Simulation summary

crystal & space group & theory & result \\
\hline
Pr$_3$Cu$_4$Sn$_4$ & No. 71 & r²SCAN & λ 0.19; partial λ of the lowest three phonon branches relative to λ$_{tot}$ 14 %; SC transition temperature with 4f magnetism ignored 0.00 K; SC transition temperature including gap anisotropy in the absence of 4f moments 0.00 K; γ (with electron-phonon mass enhancement) 6.2 mJ/(K² mol of formula units); DOS at E$_F$ summed over both spin channels 0.20 per eV per atom \\
KMnBr3 & Pnma & r2SCAN+U+rVV10 and PBEsol+U & static dielectric constant ε$_0$ 8 \\